Compound  Space group  Case  Functional  Result
MgCd4S4Te  R3m  +1.2% uniaxial strain along [0001]  MACE-MPA-0 (machine-learned potential)  strain energy Es 0.652 meV per atom; longitudinal stress in uniaxial tension (+) or compression (−) 0.639 GPa
PbSi3Ge4  R3m  -2.25% biaxial strain in the (0001) plane, other dimensions held  PET-MAD-S 1.6 (machine-learned potential)  strain energy Es 12.21 meV per atom; ⟨σ∥⟩ (tension positive) -3.839 GPa